r2SCAN meta-GGA gives Rb2Li14Pb3O14 in Immm a phonon entropy at 50 K of 50 J/(mol K), a phonon entropy at 100 K of 152 J/(mol K), a phonon entropy at 200 K of 393 J/(mol K), a phonon entropy at 298 K of 617 J/(mol K), a phonon entropy at 600 K of 1109 J/(mol K) and a phonon entropy at 1000 K of 1511 J/(mol K).
r2SCAN meta-GGA gives rhombohedral ScYN₂ in R3̄m, no. 166 a phonon entropy at 50 K of 2.0 J/(mol K), a phonon entropy at 100 K of 13.6 J/(mol K), a phonon entropy at 200 K of 45.6 J/(mol K), a phonon entropy at 298 K of 74.4 J/(mol K), a phonon entropy at 600 K of 136.0 J/(mol K) and a phonon entropy at 1000 K of 185.2 J/(mol K).
r2SCAN meta-GGA predicts that Ba3(AsO4)2 in R-3m has a phonon entropy at 50 K of 40 J/(mol K), a phonon entropy at 100 K of 116 J/(mol K), a phonon entropy at 200 K of 240 J/(mol K), a phonon entropy at 298 K of 335 J/(mol K), a phonon entropy at 600 K of 530 J/(mol K) and a phonon entropy at 1000 K of 688 J/(mol K). In experiments on it, the standard entropy is 309.6 J/(mol K) (298.15 K).
r2SCAN meta-GGA predicts that hexagonal Fe₆HfGe₆ in P6/mmm, no. 191 has a phonon entropy at 50 K of 25 J/(mol K), a phonon entropy at 100 K of 109 J/(mol K), a phonon entropy at 200 K of 273 J/(mol K), a phonon entropy at 298 K of 389 J/(mol K), a phonon entropy at 600 K of 606 J/(mol K) and a phonon entropy at 1000 K of 770 J/(mol K).
r2SCAN meta-GGA gives cubic HgMg₃S₄ in P4̄3m, no. 215 a phonon entropy at 50 K of 32.8 J/(mol K), a phonon entropy at 100 K of 80.8 J/(mol K), a phonon entropy at 200 K of 170.4 J/(mol K), a phonon entropy at 298 K of 237.6 J/(mol K), a phonon entropy at 600 K of 368.8 J/(mol K) and a phonon entropy at 1000 K of 468.8 J/(mol K).
r2SCAN meta-GGA gives trigonal IrPtAgO₆ in P3̄1c, no. 163 a phonon entropy at 50 K of 17.1 J/(mol K), a phonon entropy at 100 K of 52.2 J/(mol K), a phonon entropy at 200 K of 122.4 J/(mol K), a phonon entropy at 298 K of 182.7 J/(mol K), a phonon entropy at 600 K of 317.7 J/(mol K) and a phonon entropy at 1000 K of 426.6 J/(mol K).
r2SCAN meta-GGA predicts that cubic AlRuCoTi in F4̄3m, no. 216 has a phonon entropy at 50 K of 2.4 J/(mol K), a phonon entropy at 100 K of 17.2 J/(mol K), a phonon entropy at 200 K of 58.0 J/(mol K), a phonon entropy at 298 K of 90.8 J/(mol K), a phonon entropy at 600 K of 155.6 J/(mol K) and a phonon entropy at 1000 K of 205.6 J/(mol K).
r2SCAN meta-GGA gives tetragonal Pt₂ZrMgSb₂ in I4̄2d, no. 122 a phonon entropy at 50 K of 22.2 J/(mol K), a phonon entropy at 100 K of 73.8 J/(mol K), a phonon entropy at 200 K of 156.6 J/(mol K), a phonon entropy at 298 K of 212.4 J/(mol K), a phonon entropy at 600 K of 313.8 J/(mol K) and a phonon entropy at 1000 K of 390.0 J/(mol K).
r2SCAN+rVV10 predicts that tetragonal BaGeAs₂ in I4̄2d, no. 122 has a phonon entropy at 50 K of 28.8 J/(mol K), a phonon entropy at 100 K of 68.8 J/(mol K), a phonon entropy at 200 K of 126.0 J/(mol K), a phonon entropy at 298 K of 163.2 J/(mol K), a phonon entropy at 600 K of 231.2 J/(mol K) and a phonon entropy at 1000 K of 281.6 J/(mol K).
r2SCAN+rVV10 predicts that C2H3KN8O2 in P-1 has a phonon entropy at 50 K of 22 J/(mol K), a phonon entropy at 100 K of 69 J/(mol K), a phonon entropy at 200 K of 149 J/(mol K), a phonon entropy at 298 K of 213 J/(mol K), a phonon entropy at 600 K of 376 J/(mol K) and a phonon entropy at 1000 K of 536 J/(mol K).
r2SCAN meta-GGA gives tetragonal TiPtO₄ in I4₁md, no. 109 a phonon entropy at 50 K of 4.8 J/(mol K), a phonon entropy at 100 K of 21.0 J/(mol K), a phonon entropy at 200 K of 62.4 J/(mol K), a phonon entropy at 298 K of 100.8 J/(mol K), a phonon entropy at 600 K of 187.8 J/(mol K) and a phonon entropy at 1000 K of 259.8 J/(mol K).
r2SCAN meta-GGA predicts that fluorite CdF₂ in Fm3̄m, no. 225 has a phonon entropy at 50 K of 6.3 J/(mol K), a phonon entropy at 100 K of 23.4 J/(mol K), a phonon entropy at 200 K of 57.0 J/(mol K), a phonon entropy at 298 K of 82.5 J/(mol K), a phonon entropy at 600 K of 131.7 J/(mol K) and a phonon entropy at 1000 K of 169.2 J/(mol K). Experimentally, it has a standard entropy of 77.4 J/(mol K) (single crystal, 298 K).
r2SCAN meta-GGA predicts that monoclinic RuCuCa₂O₆ in P2₁/c, no. 14 has a phonon entropy at 50 K of 8 J/(mol K), a phonon entropy at 100 K of 40 J/(mol K), a phonon entropy at 200 K of 122 J/(mol K), a phonon entropy at 298 K of 195 J/(mol K), a phonon entropy at 600 K of 348 J/(mol K) and a phonon entropy at 1000 K of 471 J/(mol K).
r2SCAN meta-GGA gives monoclinic BaPtS₂O₈ in C2/m, no. 12 a phonon entropy at 50 K of 36 J/(mol K), a phonon entropy at 100 K of 91 J/(mol K), a phonon entropy at 200 K of 181 J/(mol K), a phonon entropy at 298 K of 252 J/(mol K), a phonon entropy at 600 K of 414 J/(mol K) and a phonon entropy at 1000 K of 552 J/(mol K).
r2SCAN meta-GGA gives trigonal V₄SrBaN₈ in P3̄1m, no. 162 a phonon entropy at 50 K of 21 J/(mol K), a phonon entropy at 100 K of 71 J/(mol K), a phonon entropy at 200 K of 178 J/(mol K), a phonon entropy at 298 K of 267 J/(mol K), a phonon entropy at 600 K of 470 J/(mol K) and a phonon entropy at 1000 K of 637 J/(mol K).
r2SCAN meta-GGA gives cubic Ni₃CoSi₈ in Pm3̄m, no. 221 a phonon entropy at 50 K of 7 J/(mol K), a phonon entropy at 100 K of 41 J/(mol K), a phonon entropy at 200 K of 144 J/(mol K), a phonon entropy at 298 K of 235 J/(mol K), a phonon entropy at 600 K of 425 J/(mol K) and a phonon entropy at 1000 K of 572 J/(mol K).
r2SCAN+U gives NiRhTaO6 in P42nm a phonon entropy at 50 K of 9.9 J/(mol K), a phonon entropy at 100 K of 37.8 J/(mol K), a phonon entropy at 200 K of 103.5 J/(mol K), a phonon entropy at 298 K of 163.8 J/(mol K), a phonon entropy at 600 K of 297.0 J/(mol K) and a phonon entropy at 1000 K of 405.9 J/(mol K).
r2SCAN+rVV10 gives monoclinic CaN₄H₁₆B₂ in C2/m, no. 12 a phonon entropy at 50 K of 21 J/(mol K), a phonon entropy at 100 K of 69 J/(mol K), a phonon entropy at 200 K of 166 J/(mol K), a phonon entropy at 298 K of 246 J/(mol K), a phonon entropy at 600 K of 442 J/(mol K) and a phonon entropy at 1000 K of 637 J/(mol K).
r2SCAN meta-GGA predicts that beta-Ge3N4 in P63/m has a phonon entropy at 50 K of 4.2 J/(mol K), a phonon entropy at 100 K of 21.0 J/(mol K), a phonon entropy at 200 K of 65.1 J/(mol K), a phonon entropy at 298 K of 105.0 J/(mol K), a phonon entropy at 600 K of 199.5 J/(mol K) and a phonon entropy at 1000 K of 281.4 J/(mol K). In the lab, Ge3N4 (phase not stated) shows a standard entropy of 167 J/(mol K) (298 K).
r2SCAN+rVV10 gives monoclinic La₂CaSe₄ in P2/m, no. 10 a phonon entropy at 50 K of 37.8 J/(mol K), a phonon entropy at 100 K of 109.2 J/(mol K), a phonon entropy at 200 K of 212.8 J/(mol K), a phonon entropy at 298 K of 279.3 J/(mol K), a phonon entropy at 600 K of 399.0 J/(mol K) and a phonon entropy at 1000 K of 487.9 J/(mol K).
r2SCAN meta-GGA predicts that orthorhombic TaCa₂Na₃O₆ in Fddd, no. 70 has a phonon entropy at 50 K of 11 J/(mol K), a phonon entropy at 100 K of 52 J/(mol K), a phonon entropy at 200 K of 155 J/(mol K), a phonon entropy at 298 K of 244 J/(mol K), a phonon entropy at 600 K of 430 J/(mol K) and a phonon entropy at 1000 K of 577 J/(mol K).
r2SCAN+U predicts that orthorhombic CrCaO₃ in Pnma, no. 62 has a phonon entropy at 50 K of 2.5 J/(mol K), a phonon entropy at 100 K of 15.5 J/(mol K), a phonon entropy at 200 K of 52.5 J/(mol K), a phonon entropy at 298 K of 86.5 J/(mol K), a phonon entropy at 600 K of 161.5 J/(mol K) and a phonon entropy at 1000 K of 222.5 J/(mol K).
r2SCAN meta-GGA gives orthorhombic NiCr₂B₂ in Immm, no. 71 a phonon entropy at 50 K of 1.5 J/(mol K), a phonon entropy at 100 K of 13.5 J/(mol K), a phonon entropy at 200 K of 50.0 J/(mol K), a phonon entropy at 298 K of 83.0 J/(mol K), a phonon entropy at 600 K of 157.0 J/(mol K) and a phonon entropy at 1000 K of 217.5 J/(mol K).
r2SCAN+rVV10 gives orthorhombic MnBaS₂ in Cmcm, no. 63 a phonon entropy at 50 K of 18.4 J/(mol K), a phonon entropy at 100 K of 51.6 J/(mol K), a phonon entropy at 200 K of 104.0 J/(mol K), a phonon entropy at 298 K of 140.0 J/(mol K), a phonon entropy at 600 K of 207.2 J/(mol K) and a phonon entropy at 1000 K of 257.6 J/(mol K).